Computed values

Task: estimate the LDA (VWN) result for ordered ScAs0.5Sb0.5 (space group R-3m, rhombohedral).
Answer: density of states within about 0.2 eV of the Fermi level 0.196 states/eV per atom and mean Fermi velocity 6.371 10⁵ m/s

Task: estimate the r2SCAN meta-GGA result for L12 ScGa3 (space group Pm-3m, cubic).
Answer: highest phonon energy 33 meV